DFT results

CoMoSeO6 (P21212)
functional: r2SCAN+U+rVV10
field gradient Vzz (Co): -6.52 ×10²¹ V/m²
field gradient's asymmetry (Co): 0.48
quadrupole coupling size (Co): 66.2 MHz
highest NQR line (Co): 13.8 MHz
field gradient Vzz (Mo): 7.91 ×10²¹ V/m²
field gradient's asymmetry (Mo): 0.38

SrZnPd4 (Cmmm)
functional: vdW-DF2
computed band gap: 0.00 eV

Cl6InK2Na3 (No. 12)
functional: r2SCAN+rVV10
mean Bader charge (K): 0.84 e
mean Bader charge (Na): 0.88 e
mean Bader charge (In): 0.76 e
mean Bader charge (Cl): -0.85 e

BaCu4Ga2 (No. 140)
functional: r2SCAN meta-GGA
unscreened plasma energy of free electrons: 4.35 eV
least unscreened plasma energy over polarisations: 4.14 eV
lowest plasmon: 2.00 eV
width of clear window above plasmon: 0.00 eV
plasmonic quality −ε1/ε2 at 633 nm: 0.52
sunlight absorbed by an opaque piece: 36 %

Au3SnSr (No. 107)
functional: r2SCAN meta-GGA
interband ε2 (0.5 eV): 42
interband ε2 (0.75 eV): 36
interband ε2 (1 eV): 32
interband ε2 (1.25 eV): 28
interband ε2 (1.5 eV): 41
interband ε2 (2 eV): 20

O4PdRa2 (No. 139)
functional: r2SCAN meta-GGA
plasma frequency: 3.55 eV
rms Fermi velocity: 3.96 ×10⁵ m/s
resistivity times mean free path: 19.0 ×10⁻¹⁶ Ω m²
lowest plasma frequency: 0.58 eV
highest plasma frequency: 4.33 eV
resistivity times mean free path along best axis: 13.0 ×10⁻¹⁶ Ω m²

Ag4Mg2Sr (No. 139)
functional: r2SCAN meta-GGA
nearest neighbours (Ag–Ag): 2.80 Å
nearest neighbours (Mg–Mg): 2.85 Å
nearest neighbours (Sr–Ag): 3.13 Å

CeDy3Na4S8 (No. 166)
functional: r2SCAN shifted to the HSE06 gap
refractive index at 589 nm (across c): 2.15
refractive index at 589 nm (along c): 2.04

Ag4Hf3 (No. 139)
functional: r2SCAN meta-GGA
plasma frequency: 3.37 eV
rms Fermi velocity: 4.97 ×10⁵ m/s
resistivity times mean free path: 22.8 ×10⁻¹⁶ Ω m²
lowest plasma frequency: 2.10 eV
highest plasma frequency: 3.85 eV
resistivity times mean free path along best axis: 17.7 ×10⁻¹⁶ Ω m²

BiZrO3F (P-1), (010) surface
functional: r2SCAN+rVV10
surface ionization energy: 6.99 eV

stannite Ag2S4SiZn
functional: HSE06 hybrid DFT
computed smallest direct gap: 2.486 eV
expt.: Ag2S4SiZn (Pc): optical gap 3.28 eV

AuGaZr (No. 186)
functional: HSEsol
computed band gap: 0.00 eV

AsCs3Te3 (No. 11)
functional: r2SCAN+rVV10
bulk modulus: 12 GPa

TlCdBr3 (Pnma)
functional: r2SCAN+rVV10
field gradient Vzz (Tl): -2.75 ×10²¹ V/m²
field gradient's asymmetry (Tl): 0.18
field gradient Vzz (Cd): -2.79 ×10²¹ V/m²
field gradient's asymmetry (Cd): 0.97

MnAu2 (I4/mmm)
functional: HISS
volume: 17.3 Å³/atom

rhodium sesquioxide (No. 167), structure relaxed at the r²SCAN level
functional: G0W0@PBE
computed band gap: 1.28 eV
expt.: band gap 1.4 eV (I)

AcLiPt2Si2 (No. 164)
functional: r2SCAN meta-GGA
colour CIELAB (L*): 76
colour CIELAB (a*): -6
colour CIELAB (b*): 4
colour CIELAB (C*): 7

Fm-3m SnF3(111) on 4H SiC(0001)A
functional: r2SCAN+rVV10 with HSE06 band edges
valence offset (film less substrate): 0.563 eV
conduction offset (film less substrate): 1.39 eV

Cs5Nb2S4Cl9 (Immm), Mo substituting for Nb, 1 in 4
functional: HSE06 hybrid DFT
computed widest gap near the Fermi level: 1.374 eV
computed gap between filled and empty levels: 1.374 eV
net spin moment of the cell: 1 μB
largest spin moment on one atom: 0.805 μB

O8TlV3 (No. 11)
functional: r2SCAN meta-GGA
mean on site force constant (Tl): 22 N/m
mean on site force constant (V): 612 N/m
mean on site force constant (O): 254 N/m

nickel(II) oxide (No. 225), -0.8% biaxial strain parallel to (001)
functional: DFT-LDA
remark: not the ground state; doubtful
energy relative to the unstrained cell: 1.393 meV/atom
mean in-plane stress, positive in tension: -3.356 GPa

Ag2Se2Sr (No. 164)
functional: DFT (PBEsol)
electron effective mass: 0.07 m_e

Ba2P2Sn (No. 14)
functional: r2SCAN meta-GGA
density: 4.717 g/cm³
mean distance to the nearest neighbour: 2.775 Å
lattice constant a: 8.829 Å
lattice constant b: 9.745 Å
lattice constant c: 7.708 Å
β of the conventional cell: 104.8 °

Ag2CrFeO4 (No. 164)
functional: r2SCAN+U
quadrupole coupling size (Cr): 8.25 MHz
highest NQR line (Cr): 4.12 MHz

Bi2Ga2SSe (No. 10), (2,2) superlattice
functional: MS0
hole mass (harmonic mean over directions): 0.185 m_e

Pd7BiP2 (I4/mmm)
functional: r2SCAN meta-GGA
interband ε2 (0.5 eV): 45
interband ε2 (0.75 eV): 50
interband ε2 (1 eV): 52
interband ε2 (1.25 eV): 29
interband ε2 (1.5 eV): 21
interband ε2 (2 eV): 15

Ge4Ir5Sr2 (No. 69), neutral Ir-site vacancy (VIr) (site 1 of 3), 33 atoms per supercell, pure elements as reference
functional: PET-OMat-S (machine-learned potential)
formation energy: 1.31 eV

Ni6TaZn (No. 187)
functional: r2SCAN meta-GGA
shear modulus: 80.6 GPa
Young's modulus: 215 GPa
Poisson ratio: 0.34
density: 10.8 g/cm³
hydrostatic bulk modulus: 219 GPa
universal anisotropy index: 0.32

InNTi4 (No. 63)
functional: r2SCAN meta-GGA
nearest neighbours (Ti–N): 2.03 Å
nearest neighbours (Ti–In): 2.91 Å

Ba2Mg6Si3 (No. 189)
functional: r2SCAN meta-GGA
resistivity times mean free path along worst axis: 73.4 ×10⁻¹⁶ Ω m²

GeRu5Si4 (No. 123)
functional: r2SCAN meta-GGA
elastic constant (C11): 522 GPa
elastic constant (C12): 140 GPa
elastic constant (C13): 160 GPa
elastic constant (C33): 479 GPa
elastic constant (C44): 79.1 GPa
elastic constant (C66): 80.2 GPa

AsCTi3 (No. 63)
functional: r2SCAN meta-GGA
shear modulus: 112 GPa
Young's modulus: 277 GPa